[r²SCAN] ZnIrTeO6 (P-31c): average Bader volume of Zn = 9.3 Å3, average Bader volume of Ir = 12.1 Å3, average Bader volume of Te = 9.1 Å3, average Bader volume of O = 11.9 Å3
[r2SCAN+rVV10] ordered Ba0.5Ca0.5Te (P6_3/mmc): average Bader volume of Ba = 30.1 Å3, average Bader volume of Ca = 15.2 Å3, average Bader volume of Te = 51.5 Å3
[r²SCAN] lanthanum lead phosphide (La5Pb3P) (P6_3/mcm): average Bader volume of La = 26.0 Å3, average Bader volume of Pb = 45.9 Å3, average Bader volume of P = 28.5 Å3
[r²SCAN] La-Ir-Ga compound La4IrGa12 (Im-3m): average Bader volume of La = 21.5 Å3, average Bader volume of Ir = 25.0 Å3, average Bader volume of Ga = 19.8 Å3
[r2SCAN+U] rubidium plutonium oxide (RbPu3O9) (P-1): average Bader volume of Rb = 32.4 Å3, average Bader volume of Pu = 14.8 Å3, average Bader volume of O = 17.2 Å3
[r²SCAN] V-Mo compound VMo7 (P4/mmm): average Bader volume of V = 10.8 Å3, average Bader volume of Mo = 16.0 Å3
[r²SCAN] Ca-Sc-Zn compound CaScZn4 (Pmmm): average Bader volume of Ca = 13.5 Å3, average Bader volume of Sc = 12.5 Å3, average Bader volume of Zn = 21.6 Å3
[r²SCAN] V-W-Cr compound V3W2Cr (Cmmm): average Bader volume of V = 10.6 Å3, average Bader volume of W = 19.1 Å3, average Bader volume of Cr = 13.6 Å3
[r²SCAN] ordered AuIn0.8Ga0.2 (P1): average Bader volume of Au = 23.5 Å3, average Bader volume of In = 19.0 Å3, average Bader volume of Ga = 14.9 Å3
[r²SCAN] uranium technetium silicide (U2Tc3Si5) (P4/mnc): average Bader volume of U = 20.0 Å3, average Bader volume of Tc = 16.8 Å3, average Bader volume of Si = 14.8 Å3
[r²SCAN] Pu2N2Te (I4/mmm): average Bader volume of Pu = 18.6 Å3, average Bader volume of N = 12.0 Å3, average Bader volume of Te = 36.0 Å3
[r²SCAN] zirconium molybdenum boride (Zr2MoB2) (P4/mbm): average Bader volume of Zr = 12.7 Å3, average Bader volume of Mo = 18.3 Å3, average Bader volume of B = 12.5 Å3
[r²SCAN] potassium silver hydride (K2AgH3) (Cmce): average Bader volume of K = 22.8 Å3, average Bader volume of Ag = 25.9 Å3, average Bader volume of H = 13.3 Å3
[r2SCAN+rVV10] Na3TlAs2 (Ibam): average Bader volume of Na = 10.8 Å3, average Bader volume of Tl = 37.0 Å3, average Bader volume of As = 50.0 Å3
[r²SCAN] lead bismuth vanadium oxide (PbBiVO5) (C2/m): average Bader volume of Pb = 21.1 Å3, average Bader volume of Bi = 19.1 Å3, average Bader volume of V = 7.5 Å3, average Bader volume of O = 14.8 Å3
[r2SCAN+rVV10] C13H16Cl3NO7 (P-1): average Bader volume of C = 7.0 Å3, average Bader volume of H = 6.0 Å3, average Bader volume of O = 16.0 Å3, average Bader volume of N = 12.8 Å3, average Bader volume of Cl = 28.2 Å3
[r²SCAN] alpha-NaSbS2: average Bader volume of Na = 9.7 Å3, average Bader volume of Sb = 23.6 Å3, average Bader volume of S = 32.1 Å3
[r²SCAN] Ti-Ag-Zn compound Ti2AgZn (P4/mmm): average Bader volume of Ti = 12.5 Å3, average Bader volume of Ag = 21.2 Å3, average Bader volume of Zn = 18.8 Å3
[r²SCAN] strontium zinc silicide (Sr3Zn2Si2) (C2/m): average Bader volume of Sr = 21.1 Å3, average Bader volume of Zn = 26.2 Å3, average Bader volume of Si = 36.0 Å3
[r²SCAN] PdPtZnGa (F-43m): average Bader volume of Pd = 16.1 Å3, average Bader volume of Pt = 19.4 Å3, average Bader volume of Zn = 10.5 Å3, average Bader volume of Ga = 11.2 Å3
[r²SCAN] AuAs2Te (P2/m): average Bader volume of Au = 22.2 Å3, average Bader volume of As = 20.8 Å3, average Bader volume of Te = 26.7 Å3
[r2SCAN+rVV10] C8H7ClO2Ru (P2_1/c): average Bader volume of Ru = 15.6 Å3, average Bader volume of H = 6.4 Å3, average Bader volume of C = 10.6 Å3, average Bader volume of O = 19.7 Å3, average Bader volume of Cl = 30.5 Å3
[r²SCAN] Sc-Pd-Cu compound Sc2Pd3Cu2 (C2/m): average Bader volume of Sc = 10.3 Å3, average Bader volume of Pd = 18.7 Å3, average Bader volume of Cu = 15.6 Å3
[r²SCAN] Ag3Sc2GeSe6 (C2/m): average Bader volume of Ag = 19.2 Å3, average Bader volume of Sc = 10.9 Å3, average Bader volume of Ge = 16.2 Å3, average Bader volume of Se = 27.5 Å3
[r²SCAN] titanium bismuth nitride (Ti2BiN) (P6_3/mmc): average Bader volume of Ti = 10.3 Å3, average Bader volume of Bi = 28.1 Å3, average Bader volume of N = 12.8 Å3
[r2SCAN+rVV10] Ba6Au2I3Br (C2/m): average Bader volume of Ba = 31.7 Å3, average Bader volume of Au = 49.6 Å3, average Bader volume of I = 54.1 Å3, average Bader volume of Br = 40.2 Å3
[r²SCAN] lithium nickel hydride (Li2NiH6) (Fm-3m): average Bader volume of Li = 3.6 Å3, average Bader volume of Ni = 11.8 Å3, average Bader volume of H = 7.6 Å3
[r²SCAN] Bi2Ir2O7 (Fd-3m): average Bader volume of Bi = 16.4 Å3, average Bader volume of Ir = 12.8 Å3, average Bader volume of O = 11.4 Å3
[r²SCAN] Nb3B4 (Immm): average Bader volume of Nb = 12.4 Å3, average Bader volume of B = 9.0 Å3
[r²SCAN] half-Heusler TiPtSn (F-43m): average Bader volume of Ti = 11.1 Å3, average Bader volume of Pt = 26.7 Å3, average Bader volume of Sn = 21.4 Å3
[r²SCAN] In2GeF6 (Fm-3m): average Bader volume of In = 27.4 Å3, average Bader volume of Ge = 5.4 Å3, average Bader volume of F = 15.1 Å3
[r²SCAN] Co2RhAl3 (P4/mmm): average Bader volume of Co = 17.9 Å3, average Bader volume of Rh = 21.1 Å3, average Bader volume of Al = 5.1 Å3